Calculated properties

formula; symmetry; case; theory; calculated energy gap [eV]
NbRh5; Cmmm; +2.4% biaxial strain in the (001) plane, other dimensions held; LDA (VWN); 0.00